Computed values

monoclinic Ag2PO3F [C2/c, No. 15] by r2SCAN -> band gap pressure coefficient -36.1 meV/GPa, calculated band-gap deformation potential dE_g/d ln V 1.95 eV, calculated direct-gap volume deformation potential a_V 2.10 eV, bulk modulus −V(∂P/∂V) 54.1 GPa
1T-TiS2, +2% uniaxial deformation along [11-20] by rVV10 (remark: without LO-TO splitting) -> highest Γ-point phonon frequency 342 cm⁻¹
Ce4Rh12Si [Im-3m] by r2SCAN -> ħω_p (intraband, unscreened) 3.70 eV, lowest plasmon energy ħω_pl 11.57 eV, fraction of incident sunlight absorbed by an opaque specimen 41 %, VLT (10 nm film) 19 %, average interband ε₂ between 800 and 2500 nm 41
orthorhombic SnCa2O4 [Pbam, No. 55] by r2SCAN -> mean α_L (1000 K) 11.6 ×10⁻⁶ K⁻¹, mean α_L (1300 K) 11.7 ×10⁻⁶ K⁻¹
rhombohedral ScBiTe3 [R3m, No. 160], conduction electrons by HSE06 + SOC -> maximum power factor per unit relaxation time (PF/τ) for Seebeck magnitudes ≥ 100 μV/K at 300 K 1.7 ×10¹⁰ W/(m K² s), maximum power factor per unit relaxation time (PF/τ) for Seebeck magnitudes ≥ 100 μV/K at 600 K 6.6 ×10¹⁰ W/(m K² s)
trigonal RhSc6Te2 [P31m, No. 157] by r2SCAN+SOC -> mean density of states in a window of roughly ±0.4 eV centred on E_F 0.967 states/eV per atom
trigonal CeNaRbBr6 [P-31c, No. 163] by HSE06 -> calculated minimum direct band gap 2.69 eV, calculated band gap with SOC 2.46 eV, calculated minimum direct band gap with spin-orbit coupling 2.46 eV
orthorhombic IrCaSi [Pnma, No. 62], (1 0 1) facet by PBEsol -> work function 2.5 eV
tetragonal Zn4PdMg5 [P4/mmm, No. 123] by r2SCAN -> E_form -0.2 eV per atom
ZnTe, Sb at the Te position, optimal growth conditions for forming the defect by r2SCAN+rVV10 with HSE06 band edges (remark: further charges may be stable) -> defect formation energy of the -1 charge state for E_F at the valence band edge 1.30 eV
Ag3IF3 [C2/m] by r2SCAN -> calculated E_g 0.0 eV
Y2Ti2O5S2 [I4/mmm] by r2SCAN -> m*_DOS (electrons) 2.1 m_e, electron effective density of states (Nc) at 300 K 7.7e+19 per cm³, CB1–CB2 separation 0.02 eV, effective hole mass 0.84 m_e, density-of-states mass m_d* for holes 2.6 m_e, effective valence band density of states (300 K) 1e+20 per cm³